DFT results

CaSc3(BO3)4 [R32, no. 155] by HSE → calculated energy gap for one spin direction 6.92 eV
Cu3Ni4ZrO12 [Im-3, no. 204] by HSE → calculated energy gap for one spin direction 3.07 eV
Sr2FeSnO6 [Fm-3m] by HSE → calculated energy gap for one spin direction 3.31 eV
CuNi2Fe3(PO4)6 [R3, no. 146] by HSE → calculated energy gap for one spin direction 3.54 eV
Cs2CuNi3F12 [R-3m, no. 166] by HSE → calculated energy gap for one spin direction 5.70 eV
Na4LiPa3Te8 [R-3m] by HSE → calculated energy gap for one spin direction 2.03 eV
K2Pa2USe6 [C2/m, no. 12] by HSE → calculated energy gap for one spin direction 3.28 eV
KCr5Te8 [C2/m, no. 12] by HSE → calculated energy gap for one spin direction 1.40 eV
Ca2MnAlO6 [P21/c, no. 14] by HSE → calculated energy gap for one spin direction 3.90 eV
Li3Np3RuS8 [R-3m, no. 166] by HSE → calculated energy gap for one spin direction 2.62 eV
CaLa2Mn3O9 [P-3c1, no. 165] by HSE → calculated energy gap for one spin direction 4.76 eV